First-principles data

Al19CrO30 in P1 | r2SCAN+U | switching barrier upper bound 198 meV/atom | polar well depth upper bound 52.4 meV/atom | ideal switching field upper bound 108 MV/cm | non-polar reference's energy above the crystal 52.4 meV/atom